First-principles data

HSE06 predicts that iodine on the oxygen site in amorphous tantalum-oxygen (28.6 at.% Ta and 71.4 at.% O) (site-averaged) (remark: this method missed its lab check; a learned potential made the glass; only 3 of 6 sites gave a value) has a vertical defect level above E_v, charge state -1 to 0 of 3.42 eV and a vertical (Franck–Condon) -1 → 0 transition level below the CBM of 1.51 eV. HSE06 gives interstitial C in amorphous In2O3 (mean over sites) (remark: this method missed its lab check; a learned potential made the glass; only 2 of 5 sites gave a value) a vertical defect level above E_v, charge state +2 to +3 of -0.46 eV, a vertical (Franck–Condon) +2 → +3 transition level below the CBM of 2.46 eV, a vertical defect level above E_v, charge state -2 to -1 of 1.98 eV and a vertical (Franck–Condon) -2 → -1 transition level below the CBM of 0.17 eV. HSE06 gives an interstitial nitrogen atom in amorphous tellurium-oxygen (33.3 at.% Te and 66.7 at.% O) (site-averaged) (remark: this method missed its lab check; a learned potential made the glass; only 1 of 6 sites gave a value) a vertical defect level above E_v, charge state -1 to -2 of 4.05 eV and a vertical (Franck–Condon) -1 → -2 transition level below the CBM of -0.17 eV.